Computed values

| compound | space group | system | method | result |
|---|---|---|---|---|
| cubic Li3AlN2 | Ia-3, #206 | N self-interstitial | r2SCAN with HSE06 band edges | transition level above valence band (+2/+1) 0.64 eV; transition level below conduction band (+2/+1) 3.51 eV; transition level above valence band (0/-1) 2.80 eV; transition level below conduction band (0/-1) 1.35 eV |
| Nb2RhS6 | - | neutral vacancy on the Rh sublattice in a sheet, 45-atom simulation cell | PBEsol | density of states within about 0.4 eV of the Fermi level 0.442 states/eV per atom |